orthorhombic LaIr2SiGe (#24)
functional: DFT (PBEsol)
cell volume (40 atoms): 713.2 Å³
volume per atom: 17.83 Å³

Mg2V2O7 (C2/m)
functional: SCAN+rVV10
cell volume (Z = 2): 261.2 Å³

La3Ni2Cu2Si4 (Immm)
functional: r2SCAN meta-GGA
volume of the conventional unit cell: 416.5 Å³
number of atoms in the cell: 22

RbOH (P21/m)
functional: r2SCAN meta-GGA
conventional cell volume: 100.8 Å³
number of formula units Z: 2

monoclinic Ti3AlCrN5 (#8)
functional: PET-OMat-S (machine-learned potential)
cell volume (Z = 2): 183.5 Å³

LaYRhCu (Amm2)
functional: PET-OMat-S (machine-learned potential)
volume of the conventional unit cell (8 atoms): 183.0 Å³
volume per atom: 22.88 Å³

chalcopyrite CdSnAs2
functional: revPBE
volume of the unit cell (16 atoms): 482.6 Å³

Te (Pm-3m)
functional: r2SCAN meta-GGA
unit cell volume: 32.36 Å³
number of atoms in the cell: 1
volume per atom: 32.36 Å³

trigonal MnCl2 (#164)
functional: DFT (PBE)
unit cell volume (12 atoms): 268.9 Å³
volume per atom: 22.41 Å³

trigonal S (#152)
functional: PET-MAD-S 1.6 (machine-learned potential)
cell volume V: 82.84 Å³
number of atoms in the cell: 3

hexagonal SrNi2Ir3 (#191)
functional: DFT (PBEsol)
cell volume V (6 atoms): 95.64 Å³

tetragonal GaSb (#119)
functional: rev-vdW-DF2
cell volume: 99.06 Å³
number of atoms in the cell: 4
volume per atom: 24.76 Å³

tetragonal Pt5Al (#123)
functional: MACE-MPA-0 (machine-learned potential)
unit cell volume: 91.23 Å³
number of atoms in the cell: 6
volume per atom: 15.21 Å³

monoclinic BaCu3PSe5 (#11)
functional: r2SCAN meta-GGA
unit-cell volume (Z = 2): 518.2 Å³
volume per atom: 25.91 Å³

hexagonal FeGe (P6/mmm)
functional: CHGNet 0.3.0 (machine-learned potential)
unit cell volume (6 atoms): 86.46 Å³

hexagonal Ti2VB6 (#191)
functional: r2SCAN meta-GGA
cell volume V (Z = 1): 74.25 Å³